Na1 Ni4 O8 [C2/m] | r2SCAN meta-GGA | ρλ 37.7 10⁻¹⁶ Ω m² | ρ × λ (best axis) 29.0 10⁻¹⁶ Ω m² | resistivity–mean free path product along the least favorable axis 71.3 10⁻¹⁶ Ω m² | transport spin polarisation P_t (negative for minority spin) 100 %